Calculated properties

With PBEsol+DMFT, we obtain for V5Fe [Cmmm] a coefficient of the T-linear term in the electronic heat capacity of 17.694 mJ/(mol K²). Calculations on Fr2Ti2O5 [C2/m] with r2SCAN+U yield a constant-volume heat capacity (Cv, 50 K) of 55.8 J/(mol K), a constant-volume heat capacity (Cv, 100 K) of 99.0 J/(mol K), a constant-volume heat capacity (Cv, 200 K) of 152.1 J/(mol K), a constant-volume heat capacity (Cv, 298 K) of 179.1 J/(mol K), a constant-volume heat capacity (Cv, 600 K) of 209.7 J/(mol K) and a constant-volume heat capacity (Cv, 1000 K) of 218.7 J/(mol K). With a learned potential, quasi-harmonic to first order, at constant pressure, on a structure that the potential relaxed and DFT didn't, we obtain for Y4Cr2NbSbO14 [C2/m] a constant-pressure heat capacity at 300 K from a machine-learning potential of 422 J/(mol K). With DFT-r2SCAN, we obtain for amorphous Co66Hf16Nb11Ta7 (remark: a learned potential made the glass; some cells are partly ordered) a vibrational entropy S_vib at 300 K of 4.01 k_B per atom and an E_ZPE of 31.6 meV per atom. With r2SCAN+rVV10, we obtain for AgIrTe4 [P2/m] an E_above_hull of 29 meV per atom, a crystal binding energy relative to isolated atoms of 3.64 eV/atom, a DOS at EF of 0.27 per eV per atom, an unenhanced Sommerfeld coefficient γ of 3.78 mJ/(mol K²), a ρ of 8.49 g/cm^3 and a formation energy E_f calculated with spin–orbit coupling (SOC) of -0.173 eV/atom. Calculations on ScCo4Zn [F-43m] with PBEsol+DMFT yield a coefficient of the T-linear term in the electronic heat capacity of 66.12 mJ/(mol K²). With DFT-r2SCAN, we obtain for CuSbF7 [Imma] an entropy of lattice vibrations at 50 K of 35.1 J/(mol K), an entropy of lattice vibrations at 100 K of 85.5 J/(mol K), an entropy of lattice vibrations at 200 K of 173.7 J/(mol K), an entropy of lattice vibrations at 298 K of 241.2 J/(mol K), an entropy of lattice vibrations at 600 K of 381.6 J/(mol K) and an entropy of lattice vibrations at 1000 K of 491.4 J/(mol K). With DFT-r2SCAN, we obtain for Sc2RuAg2 [I4/mmm] an E_above_hull of 0.0 meV per atom, a crystal binding energy relative to isolated atoms of 4.47 eV/atom, a DOS at EF of 0.49 per eV per atom, an unenhanced Sommerfeld coefficient γ of 5.75 mJ/(mol K²) and a ρ of 7.62 g/cm^3. Calculations on ordered Sc0.8In0.2N [I4/m] with DFT-PBEsol yield a heat capacity at constant pressure (300 K) of 39.34 J/(mol K), a third-law entropy at 298.15 K of 34.46 J/(mol K) and a mean long-wavelength refractive index of 3.174. Calculations on (SF3)(BF4) [R3] with a learned potential, harmonic, at constant volume, on a structure that the potential relaxed and DFT didn't yield a harmonic heat capacity at 298 K by a learned potential of 153.9 J/(mol K). Calculations on ordered Zr0.25Ti0.75Si [Pm] with DFT-r2SCAN yield an E_above_hull of 26 meV per atom, a crystal binding energy relative to isolated atoms of 5.62 eV/atom, a DOS at EF of 0.25 per eV per atom, an unenhanced Sommerfeld coefficient γ of 1.16 mJ/(mol K²) and a ρ of 4.64 g/cm^3. Calculations on C6H16Cl2N2 [P2_1/c] with r2SCAN+rVV10 yield an entropy of lattice vibrations at 50 K of 34 J/(mol K), an entropy of lattice vibrations at 100 K of 86 J/(mol K), an entropy of lattice vibrations at 200 K of 169 J/(mol K), an entropy of lattice vibrations at 298 K of 242 J/(mol K), an entropy of lattice vibrations at 600 K of 432 J/(mol K) and an entropy of lattice vibrations at 1000 K of 645 J/(mol K). Measurements on Ag (Fm-3m) find a cohesive energy of 2.95 eV per atom (0 K) and a Sommerfeld coefficient of 0.661 mJ/(mol K²). Measurements on Ag (cubic close-packed, Fm-3m) find a density of 10.5 g/cm³. With DFT-r2SCAN, we obtain for 4H-Ag [P63/mmc] an E_above_hull of 0.0 meV per atom, a crystal binding energy relative to isolated atoms of 2.87 eV/atom, a DOS at EF of 0.26 per eV per atom, an unenhanced Sommerfeld coefficient γ of 0.62 mJ/(mol K²) and a ρ of 10.35 g/cm^3. Calculations on MgAgIn [F-43m] with PET-OMAD-S (machine-learned potential) yield a lowest Γ-point phonon frequency excluding acoustic modes (imaginary reported as negative) of 131.2 cm-1, an isotropically averaged linear thermal expansion coefficient (TEC) at 300 K of 18.52 ppm/K, a Grüneisen γ(300 K) of 1.737, a heat capacity at constant pressure (300 K) of 74.28 J/(mol K) and a third-law entropy at 298.15 K of 122.40 J/(mol K). Calculations on TaV2Ru3 [P4/mmm] with DFT-r2SCAN yield an E_above_hull of 47 meV per atom, a crystal binding energy relative to isolated atoms of 6.37 eV/atom, a DOS at EF of 0.74 per eV per atom, an unenhanced Sommerfeld coefficient γ of 10.50 mJ/(mol K²), a ρ of 11.44 g/cm^3 and a formation energy E_f calculated with spin–orbit coupling (SOC) of -0.337 eV/atom. Calculations on Ti2RuPt [Cmcm] with DFT-r2SCAN yield an E_above_hull of 65 meV per atom, a crystal binding energy relative to isolated atoms of 6.19 eV/atom, a DOS at EF of 0.68 per eV per atom, an unenhanced Sommerfeld coefficient γ of 6.44 mJ/(mol K²), a ρ of 10.78 g/cm^3 and a formation energy E_f calculated with spin–orbit coupling (SOC) of -0.857 eV/atom.